According to r²SCAN, tetragonal CaCo₂Si₂ (I4/mmm) has a net moment of 0.00 μB/formula unit.
At the r²SCAN level, GaZr2(PO4)3 (R-3c) shows a magnetic moment of 0.00 μB per formula unit.
According to r²SCAN, tetragonal Fe₆NiRh (P4/mmm) has a magnetic moment of 18.89 μB per formula unit.
According to r2SCAN+U+rVV10, tetragonal tungsten(VI) oxytetrafluoride (WOF₄) (I4) has a magnetic moment of 0.00 μB per formula unit.
According to LDA, tetragonal MnAu₅In (P4/mmm) (remark: another spin order may be lower) has a total spin moment per formula unit of 4.29 μB.
At the r2SCAN+U level, Sr12Co10O27 (P1) shows a magnetic moment of 0.00 μB/formula unit.
According to r²SCAN, triclinic Ba₁₂Lu₂₂AgInO₄₈ (P1) has a net moment m per formula unit of 0.00 Bohr magnetons.
According to r²SCAN, rhombohedral MgZnO₂ (R3̄m) has a total magnetic moment per formula unit of 0.00 μB.
According to r2SCAN+rVV10, Sr12Ca4BiAs3Te10 (R3m) has a net moment per formula unit of 0.00 μB.
At the r2SCAN+rVV10 level, rhombohedral La₂SF₄ (R3̄m) shows a total magnetic moment of 0.00 μB per formula unit.
At the r²SCAN level, Tl4HgPu3O12 (Im-3m) shows a net moment per formula unit of 6.0 μB.
At the r2SCAN+rVV10 level, tetragonal manganese(III) arsenate (MnAsO₄) (I4₁md) shows a magnetic moment per formula unit of 3.95 μB.
At the r²SCAN level, MnFeCu2Te4 (P-42m) shows a net moment per formula unit of 0.00 μB.
At the r²SCAN level, monoclinic Hf₂Ta₂O₉ (P2₁/c) shows a magnetic moment per formula unit of 0.00 μB.
At the r²SCAN level, tetragonal Hf₃Si (P4₂/n) shows a net magnetic moment of 0.00 μB/formula unit.
According to r²SCAN, rhombohedral neodymium oxide fluoride (R3̄m) (remark: 4f moments left out) has a magnetic moment of 0.00 μB/formula unit.
According to r2SCAN+U+rVV10, triclinic VN₂O₇ (P1) has a magnetic moment of 0.00 μB/formula unit.
At the EV93 level, tetragonal PrMnSi (P4/nmm) (remark: other calculations of this phase find no net moment) shows a magnetic moment of 4.28 μB per formula unit.
At the r²SCAN level, tetragonal Fe₃Pd₈ (I4/mmm) shows a magnetic moment of 12.14 μB per formula unit.
At the HSE level, monoclinic Ag₂CdSnSeS₃ (Cm) shows a total magnetic moment per formula unit of 0.00 μB.
At the LDA level, BiVS4 (P-6m2) (remark: another spin order may be lower) shows a magnetic moment of 0.58 μB/formula unit.
According to r2SCAN+rVV10, trigonal Y₄As₂Te₃ (P3̄m1) has a net moment per formula unit of 0.00 μB.
According to r²SCAN, cubic PaGe₃ (Pm3̄m) has a magnetic moment per formula unit of 0.00 μB.
According to GGA-PBE, monoclinic Sc₃RuC₄ (C2/m) has a total spin moment of 0.00 μB/formula unit.